DFT results

Compound & Symmetry & Functional & NN H–O separation [Å] & NN H–N separation [Å] & NN C–H separation [Å] & NN C–O separation [Å] \\
\hline
C$_{10}$H$_{10}$N$_{2}$O$_{6}$ & P2$_{1}$/c & r2SCAN+rVV10 & 1.01 & 1.03 & 1.08 & 1.23 \\